Computed values

With r2SCAN, we obtain for NaEuBO3 (C2/m) a Eu magnetic moment of 6.78 μ_B.
Calculations on manganese carbide (Mn3C2) (R-3c) with r2SCAN yield a Mn magnetic moment of 2.22 μ_B and a C magnetic moment of -0.25 μ_B.
With r2SCAN+U, we obtain for Cd2CoNpO6 (P21/c) a Co magnetic moment of 2.57 μ_B and a Np magnetic moment of 1.13 μ_B.
Calculations on Rb2TlUCl8 (P2/m) with r2SCAN+U yield a U magnetic moment of 1.13 μ_B.
With r2SCAN, we obtain for RhPt6Ga (Fmmm) a Rh magnetic moment of 0.34 μ_B.
Calculations on gadolinium indium oxide (Gd3In5O12) (Ia-3d) with r2SCAN yield a Gd magnetic moment of 6.91 μ_B.
With r2SCAN, we obtain for sodium chromium vanadium selenide (Na4Cr3VSe8) (R-3m) a Cr magnetic moment of 2.98 μ_B and a V magnetic moment of 1.88 μ_B.
Calculations on uranium americium sulfide (UAmS3) (Pnma) with r2SCAN yield a U magnetic moment of 2.19 μ_B and an Am magnetic moment of 6.21 μ_B.